DFT results

When BaCaBiH (P-6m2, hexagonal) is calculated with r2SCAN meta-GGA, the volume is 29.6 Å³ per atom.